First-principles data

Calculations on LaNiIrAs2 (P4/nmm) with DFT-r2SCAN yield a density of states at the Fermi level of 0.47 per eV per atom. With DFT-HSE06, we obtain for NiCl$_3$ (nickel chloride) (R$\bar{3}$c, rhombohedral) a calculated band gap of 0.00 eV. With DFT-r2SCAN, we obtain for Sc$_3$Be$_2$O$_2$N$_3$ (Cmc2$_1$, orthorhombic) an enthalpy of formation of -2.41 eV atom⁻¹. Calculations on KTbTe$_4$ (potassium terbium telluride) (P4/nbm, tetragonal) with r2SCAN+rVV10 (remark: 4f levels left out) yield an energy above the convex hull of 0.0 meV per atom, a density of 5.85 g cm⁻³ and a DFT+SOC formation energy of -1.100 eV atom⁻¹. With r2SCAN+U, we obtain for VO$_2$ (vanadium oxide) (P$\bar{1}$, triclinic) a hole effective mass at 3° from [1$\bar{1}$0] of 4.6 m_0, a hole effective mass at 7° from [110] of 16 m_0 and a hole effective mass at 3 degrees from the direction perpendicular to the ab plane of 35 m_0. With DFT-r2SCAN, we obtain for W3Mo (Pm-3n) (remark: doubtful) a density of states N(E) averaged over approximately E$_F$ ± 0.2 eV of 0.383 states/eV per atom. With r2SCAN+rVV10, we obtain for NaLiGa2Si4O12 (C2) an average volume per atom of 10.2 Å³/atom. Calculations on doubly ordered perovskite WNiYNaO$_6$ with DFT-r2SCAN yield a calculated band gap of 2.55 eV.